{"compound": "Na2O4SiSr", "space_group": "I-42m", "method": "HSE06+BSE", "binding energy of the lowest zero-momentum exciton [eV]": 0.763, "lowest dipole-allowed exciton energy [eV]": 5.357, "index of refraction at 589 nm (excitons included)": 1.774}